First-principles data

half-Heusler CoNbGe, 300 K / DFT (r2SCAN) / lattice heat conductivity 37 W/(m K) / isotopically pure lattice thermal conductivity 42 W/(m K) / κph with boundary scattering for 100 nm grains 22 W/(m K) / thermal diffusivity of the lattice 15 mm²/s / isochoric heat capacity Cv 2.47 MJ/(m³ K) / heat-capacity-weighted mean anharmonic linewidth relative to frequency (%) 0.34
AlInSeS₂ in Cmc2₁, 300 K / r2SCAN+rVV10 / phonon thermal conductivity along the a axis 6.8 W/(m K) / κ_lat (b axis) 1.1 W/(m K) / LTC along the c-axis 6.1 W/(m K)
EuLaI₄ in C2/c, 300 K / r2SCAN+rVV10 / phonon thermal conductivity along the a axis 0.88 W/(m K) / κ_lat (b axis) 0.52 W/(m K) / LTC along the c-axis 0.81 W/(m K)
PrBS3 in Pna21, at 300 K / DFT (r2SCAN) / phonon thermal conductivity along the a axis 1.2 W/(m K) / κ_lat (b axis) 1.3 W/(m K) / LTC along the c-axis 2.1 W/(m K)
Na₂S₂O₇ in P1̄, 300 K / DFT (r2SCAN) / phonon thermal conductivity along the a axis 1.1 W/(m K) / κ_lat (b axis) 0.94 W/(m K) / LTC along the c-axis 1.0 W/(m K)
double perovskite OsFeCa₂O₆, 300 K / r2SCAN+U / lattice heat conductivity 5.5 W/(m K) / isotopically pure lattice thermal conductivity 5.5 W/(m K) / κph with boundary scattering for 100 nm grains 4.0 W/(m K) / thermal diffusivity of the lattice 1.9 mm²/s / isochoric heat capacity Cv 2.87 MJ/(m³ K) / heat-capacity-weighted mean anharmonic linewidth relative to frequency (%) 2.2
Ti₂Ca₃O₇ in Cmc2₁, 300 K / DFT (r2SCAN) / lattice heat conductivity 3.5 W/(m K) / isotopically pure lattice thermal conductivity 3.5 W/(m K) / κph with boundary scattering for 100 nm grains 3.0 W/(m K) / thermal diffusivity of the lattice 1.3 mm²/s / isochoric heat capacity Cv 2.75 MJ/(m³ K) / heat-capacity-weighted mean anharmonic linewidth relative to frequency (%) 3.8
Gd2O2Se in P-3m1, at 300 K / DFT (r2SCAN) / lattice heat conductivity 13 W/(m K) / isotopically pure lattice thermal conductivity 14 W/(m K) / κph with boundary scattering for 100 nm grains 8.1 W/(m K) / thermal diffusivity of the lattice 6.4 mm²/s / isochoric heat capacity Cv 2.01 MJ/(m³ K) / heat-capacity-weighted mean anharmonic linewidth relative to frequency (%) 1.2